Simulation summary

crystal	space group	theory	result
chlorine nitrate	Pc	rev-vdW-DF2	cell volume V (10 atoms) 178.1 Å³
GeSi7	Cm	r2SCAN	cell volume V 326.4 Å³; number of formula units Z 2
PdAu5	R32	LDA	cell volume V (hexagonal axes, Z = 3) 295.7 Å³
NiNb2As	P21/m	HSE06	cell volume V 121.1 Å³; number of formula units Z 2
CdCuAgSiSe4	I-4	PET-OMat-S (machine-learned potential)	cell volume V (16 atoms) 394.6 Å³
PaCuY2O6	R-3m	r2SCAN	cell volume V (hexagonal axes, Z = 3) 427.2 Å³; volume per atom 14.24 Å³
InLiSi2O6	Pmm2	PBEsol	cell volume V 102.7 Å³; number of atoms in the cell 10
InZrRh2	Fm-3m	PBE	cell volume V (Z = 4) 276.3 Å³
Al3Ga5PdO14	Cm	r2SCAN	cell volume V 478.4 Å³; number of formula units Z 2
α-PbO2-type GeO2	Pbcn	rigid-ion Morse (force field)	cell volume V (Z = 4) 112.2 Å³; volume per atom 9.349 Å³
ordered CdS0.25Se0.75	Cm	MACE-MPA-0 (machine-learned potential)	cell volume V 467.8 Å³; number of atoms in the cell 16; volume per atom 29.24 Å³
La6Ge3I5	C2/m	r²SCAN+rVV10	cell volume V 1014 Å³; number of formula units Z 2
Pt8Pd2Mn	C2/m	r2SCAN	cell volume V 332.2 Å³; number of formula units Z 2
Cr2GaO5	Cmcm	r²SCAN+rVV10	cell volume V 341.1 Å³; number of formula units Z 4; volume per atom 10.66 Å³
selenium	C2	rVV10	cell volume V (6 atoms) 160.7 Å³
ordered Mg0.5Zn0.5O	C2/m	r²SCAN+D3(BJ)	cell volume V (16 atoms) 150.2 Å³; volume per atom 9.386 Å³
PbTi2Si	Pmn21	PBE	cell volume V 151.3 Å³; number of atoms in the cell 8
Cd3SrF8	Pm-3m	PBEsol	cell volume V (Z = 1) 165.5 Å³
ZnGeO3	R32	r2SCAN	cell volume V (hexagonal axes) 293.1 Å³; number of atoms in the cell 30
TiCoMoAl	F-43m	PET-OMat-S (machine-learned potential)	cell volume V (16 atoms) 229.2 Å³; volume per atom 14.32 Å³
fcc nickel	-	PBEsol	cell volume V 41.47 Å³; number of atoms in the cell 4
WNbS2Se2	P-3m1	r²SCAN+D3(BJ)	cell volume V (12 atoms) 238.9 Å³
SbAlPAs	Cc	PBEsol	cell volume V 350.4 Å³; number of formula units Z 4
Ir8V3NbSc4Sb8	P-4	r2SCAN	cell volume V 473.3 Å³; number of formula units Z 1
C3N3Cl9	R3	PBE+D3	cell volume V (hexagonal axes) 1169 Å³; number of formula units Z 3
Rb4Cs4TeSe3	I4mm	PBEsol	cell volume V 1119 Å³; number of formula units Z 2; volume per atom 46.64 Å³
SiC7	P-43m	PET-MAD-S 1.6 (machine-learned potential)	cell volume V (Z = 1) 54.97 Å³; volume per atom 6.871 Å³
PbLiP3O9	P-1	r2SCAN	cell volume V 356.2 Å³; number of atoms in the cell 28
LiAlSn2P4	I-4	r²SCANh	cell volume V 365.1 Å³; number of formula units Z 2
AuRb4Br2Cl	P2/m	PET-OMAD-S (machine-learned potential)	cell volume V 312.1 Å³; number of atoms in the cell 8; volume per atom 39.01 Å³
HfV5CN5	P3m1	PBEsol	cell volume V (12 atoms) 108.4 Å³
PbTiO2S	P4mm	PW91	cell volume V 85.40 Å³; number of formula units Z 1